When hexagonal AuPrSi in P6_3mc is calculated with optPBE-vdW, the unit cell volume is 136.5 Å³ and the number of formula units Z is 2. When Li2YBiS4 in C2/m is calculated with LAK, the volume of the unit cell is 347.4 Å³ and the number of formula units Z is 2. When LiBeN in P21/c is calculated with HSE06, the unit-cell volume (Z = 4) is 100.1 Å³. We ran r²SCAN on CaLaCo4Si2 in P-6m2 and found that its cell volume is 146.5 Å³ and its number of atoms in the cell is 8. When Y2CuAs2 in P63/mmc is calculated with r²SCAN, the cell volume (10 atoms) is 209.8 Å³. We ran HSE06 on hexagonal InMo3C2 in P6_3/mmc and found that its unit-cell volume is 156.0 Å³ and its number of formula units Z is 2. We ran r²SCAN on monoclinic NiCo4Ge in C2/m and found that its volume of the conventional unit cell (24 atoms) is 272.9 Å³. When rhombohedral Al3GaInSb5 in R3m is calculated with GGA-PBEsol, the unit cell volume (hexagonal axes, 30 atoms) is 905.9 Å³.